C5H4MgN2O5 (P21, monoclinic)
functional: r²SCAN+rVV10
remark: without LO-TO splitting
highest Γ-point phonon frequency: 3532 cm⁻¹

HRhS2 (Pmn21), +2% biaxial strain in the (010) plane
functional: PET-OMAD-S+D3(BJ) (machine-learned potential)
remark: doubtful: it relaxed to a cell whose proportions differ from the given one's by over 8%; without LO-TO splitting
highest Γ-point phonon frequency: 2468 cm⁻¹

Y3Sc3PtSi2 (P-62m)
functional: DFT (PBEsol)
remark: without LO-TO splitting
highest Γ-point phonon frequency: 263 cm⁻¹

SrAu4In (F-43m, cubic)
functional: DFT (PBEsol)
remark: without LO-TO splitting
highest Γ-point phonon frequency: 192 cm⁻¹

PdSbAs (Pmn21, orthorhombic), +1.6% equibiaxial strain in (001)
functional: DFT (PBEsol)
remark: without LO-TO splitting
highest Γ-point phonon frequency: 225 cm⁻¹

Cs2LiMnH6 (P-3m1, trigonal)
functional: PET-OMat-S (machine-learned potential)
remark: without LO-TO splitting
highest Γ-point phonon frequency: 1537 cm⁻¹

ordered In0.6Al0.4As (R3m, rhombohedral)
functional: GFN1-xTB (tight binding)
remark: without LO-TO splitting
highest Γ-point phonon frequency: 328 cm⁻¹

In4Al2As3Sb3 (P3m1, trigonal)
functional: PET-MAD-S 1.6 (machine-learned potential)
remark: without LO-TO splitting
highest Γ-point phonon frequency: 359 cm⁻¹

LaNiSn (Pnma, orthorhombic)
functional: DFT (r2SCAN)
remark: without LO-TO splitting
highest Γ-point phonon frequency: 185 cm⁻¹

CdSbS2Br (C2/m, monoclinic)
functional: DFT (r2SCAN)
remark: without LO-TO splitting
highest Γ-point phonon frequency: 325 cm⁻¹

PbCd2ZnSe4 (Pm, monoclinic)
functional: hybrid DFT (HSE06)
remark: without LO-TO splitting
highest Γ-point phonon frequency: 208 cm⁻¹

SrGa2SnO6 (R-3, rhombohedral)
functional: DFT (r2SCAN)
remark: without LO-TO splitting
highest Γ-point phonon frequency: 609 cm⁻¹

Hf3ZrO8 (P-42m)
functional: DFT (r2SCAN)
remark: without LO-TO splitting
highest Γ-point phonon frequency: 729 cm⁻¹

TiSn2O4 (P42/mbc, tetragonal)
functional: DFT (r2SCAN)
remark: without LO-TO splitting
highest Γ-point phonon frequency: 653 cm⁻¹

Fe4Al3 (I4/mmm, tetragonal), uniaxially strained by +4.5% along [001], zero transverse strain
functional: MEAM (force field)
remark: without LO-TO splitting
highest Γ-point phonon frequency: 334 cm⁻¹

La3InSe6 (Cmc21, orthorhombic)
functional: r²SCAN+rVV10
remark: without LO-TO splitting
highest Γ-point phonon frequency: 225 cm⁻¹

Ti3VN4 (Pm-3m, cubic)
functional: DFT (r2SCAN)
remark: without LO-TO splitting
highest Γ-point phonon frequency: 580 cm⁻¹

MgNbRuNi (F-43m, cubic)
functional: DFT (LDA)
remark: without LO-TO splitting
highest Γ-point phonon frequency: 329 cm⁻¹

AgBi4S7 (Cm)
functional: r²SCAN+rVV10
remark: has imaginary modes; without LO-TO splitting
highest Γ-point phonon frequency: 297 cm⁻¹

MgNi6Ge6 (P6/mmm, hexagonal)
functional: DFT (r2SCAN)
remark: has imaginary modes; without LO-TO splitting
highest Γ-point phonon frequency: 344 cm⁻¹

In6PSb5 (C222, orthorhombic), at 1.5 GPa
functional: DFT (r2SCAN)
remark: without LO-TO splitting
highest Γ-point phonon frequency: 298 cm⁻¹

K2Ca2SbBi (P4mm, tetragonal)
functional: DFT (r2SCAN)
remark: without LO-TO splitting
highest Γ-point phonon frequency: 199 cm⁻¹

Ca2PbBr6 (P-31m, trigonal)
functional: PET-OMat-S+D3(BJ) (machine-learned potential)
remark: without LO-TO splitting
highest Γ-point phonon frequency: 205 cm⁻¹

AuAg4 (I4/m, tetragonal), at 10 GPa
functional: PET-OMat-S (machine-learned potential)
remark: without LO-TO splitting
highest Γ-point phonon frequency: 175 cm⁻¹